Computed values

Compound & Space group & Method & Result \\
\hline
tetragonal Rh$_5$Zr$_4$Ca & P4/mmm, no. 123 & r²SCAN & unit-cell volume (10 atoms) 183.7 Å³; volume per atom 18.37 Å³ \\
TaSiAs & P4/nmm & MACE-MPA-0 (machine-learned potential) & unit-cell volume (6 atoms) 97.23 Å³ \\
orthorhombic Ni$_4$PtCoFe$_2$ & Pmm2, no. 25 & GGA-PBEsol & unit-cell volume 90.24 Å³; number of formula units Z 1; volume per atom 11.28 Å³ \\
(H3O)Cl & R3m & r²SCAN+rVV10 & unit-cell volume (hexagonal axes) 162.6 Å³; number of formula units Z 3 \\
monoclinic Nb$_4$Cd$_3$HgO$_{14}$ & C2, no. 5 & r²SCAN & unit-cell volume 568.9 Å³; number of formula units Z 2 \\
tetragonal Sc$_2$CuAuTe$_4$ & I$\bar{4}$2m, no. 121 & PET-OMAD-S+D3(BJ) (machine-learned potential) & unit-cell volume (16 atoms) 474.9 Å³; volume per atom 29.68 Å³ \\
monoclinic Zn$_3$Sn$_3$Te$_5$Se & Cm, no. 8 & vdW-DF2 & unit-cell volume (Z = 2) 892.7 Å³; volume per atom 37.20 Å³ \\
cubic Ni$_2$Nb & Fd$\bar{3}$m, no. 227 & SevenNet-l3i5 (machine-learned potential) & unit-cell volume (Z = 8) 312.5 Å³; volume per atom 13.02 Å³ \\
monoclinic Ag$_3$Mg$_2$La$_3$LiAs$_6$ & Cm, no. 8 & r²SCAN & unit-cell volume (30 atoms) 707.4 Å³ \\
cubic TaSi$_3$Ge$_4$ & P$\bar{4}$3m, no. 215 & GGA-PBEsol & unit-cell volume 180.9 Å³; number of formula units Z 1; volume per atom 22.61 Å³ \\
tetragonal TiHfCa$_2$O$_6$ & P4/mbm, no. 127 & GGA-PBEsol & unit-cell volume (20 atoms) 238.9 Å³ \\
tetragonal MoSc$_2$ & P4/nmm, no. 129 & r²SCAN+rVV10 & unit-cell volume 126.9 Å³; number of atoms in the cell 6 \\
orthorhombic GaPtY$_2$ & Amm2, no. 38 & PET-OMat-S (machine-learned potential) & unit-cell volume (8 atoms) 184.2 Å³ \\
Rb2NaGaI4 & P2/m & GGA-PBEsol & unit-cell volume (Z = 1) 322.6 Å³; volume per atom 40.32 Å³ \\
tetragonal CuNbSiSb & P4/nmm, no. 129 & r²SCAN+rVV10 & unit-cell volume 1323 Å³; number of atoms in the cell 80; volume per atom 16.54 Å³ \\
tetragonal Zn$_2$CdO$_3$ & I$\bar{4}$m2, no. 119 & MACE-MPA-0 (machine-learned potential) & unit-cell volume 165.5 Å³; number of atoms in the cell 12 \\
orthorhombic TbAsS & Pnma, no. 62 & r²SCAN & unit-cell volume (Z = 4) 251.4 Å³ \\
rhombohedral ZnHgCd$_2$S$_4$ & R3m, no. 160 & r²SCAN & unit-cell volume (hexagonal axes) 576.5 Å³; number of formula units Z 3; volume per atom 24.02 Å³ \\
triclinic CuLi$_5$O$_4$ & P$\bar{1}$, no. 2 & HSE & unit-cell volume 88.09 Å³; number of formula units Z 1 \\
rhombohedral V$_4$Mg$_4$B$_6$O$_5$ & R$\bar{3}$m, no. 166 & GGA-PBE & unit-cell volume (hexagonal axes, Z = 3) 498.8 Å³; volume per atom 8.750 Å³ \\
orthorhombic HfCa$_2$GeO$_6$ & Cmc2$_1$, no. 36 & r²SCAN & unit-cell volume (Z = 4) 510.8 Å³ \\
hexagonal SiSn & P6$_3$/mmc, no. 194 & GGA-PBE & unit-cell volume 93.39 Å³; number of atoms in the cell 4 \\
Ba2Sr4PbSnO2 & P-4m2 & PBE+D3 & unit-cell volume (10 atoms) 293.0 Å³ \\
LiCuHgSnS4 & I-4 & r²SCAN+SOC & unit-cell volume (16 atoms) 351.4 Å³; volume per atom 21.96 Å³ \\